crystal; symmetry; method; nearest-neighbour Rh–O distance [Å]; nearest-neighbour Pt–O distance [Å]; nearest-neighbour Ba–O distance [Å]
BaPtRhO6; P312, #149; r2SCAN; 1.95; 1.98; 2.67